compound & symmetry & method & remark & result \\
\hline
K$_4$Fe$_4$(PO$_4$)$_5$ & Cc, No. 9 & r²SCAN+U & - & unit cell volume (Z = 4) 1808 Å³ \\
TiPt$_2$SSe$_5$ & Cm, No. 8 & r²SCAN+D3(BJ) & - & unit cell volume 384.2 Å³; number of formula units Z 2 \\
NaFeSe$_2$ & I$\bar{4}$m2, No. 119 & DFT (PBEsol) & not the ground state & unit cell volume 164.2 Å³; number of formula units Z 2 \\
Tl$_3$VF$_8$ & Cmcm, No. 63 & PBE+U & - & unit cell volume (Z = 4) 1036 Å³ \\
RhFe$_4$ & R$\bar{3}$m, No. 166 & DFT (PBEsol) & doubtful & unit cell volume (hexagonal axes, 15 atoms) 180.1 Å³ \\
Ta$_6$Nb & R$\bar{3}$, No. 148 & PET-OMat-S (machine-learned potential) & - & unit cell volume (hexagonal axes) 383.6 Å³; number of atoms in the cell 21 \\
Ba$_2$ErInSe$_3$S$_2$ & Cmc2$_1$, No. 36 & DFT (PBE) & - & unit cell volume (36 atoms) 1051 Å³ \\
CdB$_2$PbO$_6$ & R$\bar{3}$, No. 148 & PET-OMat-S (machine-learned potential) & - & unit cell volume (hexagonal axes, Z = 3) 355.0 Å³ \\
Sc2Se3 & Fddd & r²SCAN+rVV10 & - & unit cell volume 1906 Å³; number of atoms in the cell 80 \\
CdTi2SiO6 & P-3m1 & DFT (PBEsol) & - & unit cell volume 113.3 Å³; number of formula units Z 1; volume per atom 11.33 Å³ \\
La$_2$GaTe & Cmcm, No. 63 & r²SCAN+rVV10 & - & unit cell volume (16 atoms) 497.1 Å³ \\
Re$_2$Co$_3$B$_3$C$_2$ & Imm2, No. 44 & DFT (PBE) & - & unit cell volume 182.2 Å³; number of atoms in the cell 20 \\